formula  symmetry  theory  remark  result
TiNbMoIr  F-43m, no. 216  AM05  -  unit-cell volume 246.3 Å³; number of formula units Z 4; volume per atom 15.39 Å³
TaCuZn2  P4/mmm, no. 123  HSE06  -  unit cell volume 58.13 Å³; number of formula units Z 1
ZrTi3Te8  R-3m  r2SCAN+rVV10  -  unit cell volume (hexagonal axes) 1052 Å³; number of atoms in the cell 36
GeSi7  Pmm2, no. 25  r2SCAN  -  conventional cell volume (8 atoms) 163.5 Å³
L10 PdZn  P4/mmm  r2SCAN  -  unit cell volume 27.84 Å³; number of formula units Z 1; volume per atom 13.92 Å³
WMoTe4  Pm, no. 6  optB88-vdW  -  volume of the unit cell (12 atoms) 319.2 Å³
CdY3N  Pmmm, no. 47  r2SCAN  -  unit cell volume 113.7 Å³; number of atoms in the cell 5
monazite-type CaSeO4  -  r2SCAN  -  unit cell volume (Z = 4) 314.9 Å³
Ag2InGaO4  P-3m1, no. 164  r2SCAN  -  cell volume V 107.1 Å³; number of formula units Z 1
infinite-layer CaCoO2  P4/mmm, no. 123  rigid-ion Morse (force field)  doubtful: it relaxed to a cell whose proportions differ from the given one's by over 8%  unit cell volume 48.78 Å³; number of formula units Z 1; volume per atom 12.20 Å³
NaNbSe2  P63/mmc  r2SCAN+rVV10  -  volume of the unit cell 161.2 Å³; number of atoms in the cell 8
PdCoIn4  P4/mmm, no. 123  HSE12s+SOC  doubtful: the run may have ended in a false, metastable or unconverged electronic or spin state  volume of the unit cell (Z = 1) 129.1 Å³; volume per atom 21.51 Å³
LaNiCu2  R-3m, no. 166  SCAN  -  unit cell volume (hexagonal axes) 214.4 Å³; number of atoms in the cell 12
CuMgO2  I41/amd, no. 141  r2SCAN  -  cell volume V (Z = 8) 310.7 Å³; volume per atom 9.710 Å³
Ag8Ga  I4/mmm, no. 139  PET-OMat-S (machine-learned potential)  -  cell volume V (18 atoms) 318.8 Å³
Cu2FeSnS4  Fmm2, no. 42  r2SCAN  -  unit-cell volume 632.7 Å³; number of atoms in the cell 32
C10H6O6  C2/c, no. 15  r2SCAN+D3(BJ)  -  unit cell volume 862.1 Å³; number of formula units Z 4
Ti3Mo4  R-3m  r2SCAN  -  cell volume V (hexagonal axes) 331.9 Å³; number of formula units Z 3
AgCuIn2Te4  I-42m, no. 121  r2SCAN+rVV10  -  volume of the unit cell 504.5 Å³; number of atoms in the cell 16
K2Ca3O4  R-3m, no. 166  r2SCAN+rVV10  -  unit cell volume (hexagonal axes) 506.0 Å³; number of atoms in the cell 27
HfNi2Si2  I4/mmm, no. 139  HSE06  -  conventional cell volume (Z = 2) 133.6 Å³; volume per atom 13.36 Å³
K3NbO4  I4/mmm, no. 139  MACE-MPA-0 (machine-learned potential)  -  conventional cell volume (16 atoms) 268.2 Å³; volume per atom 16.76 Å³
RaSn3O4  P-62c, no. 190  HSE06  -  volume of the unit cell 326.1 Å³; number of formula units Z 2
perovskite SrNbNO2  -  PBEsol  -  unit cell volume (Z = 4) 255.3 Å³